1. NpTiO<sub>5</sub> (No. 17): r2SCAN+rVV10 magnetic moment per formula unit 0.00 μB
2. Sc<sub>4</sub>AlO<sub>3</sub> (No. 194): r2SCAN magnetic moment per formula unit 0.00 μB
3. A15 Ti<sub>3</sub>Au: BLYP magnetic moment per formula unit 0.00 μB
4. Sc<sub>6</sub>Se<sub>2</sub>S<sub>3</sub> (No. 12): r2SCAN magnetic moment per formula unit 0.00 μB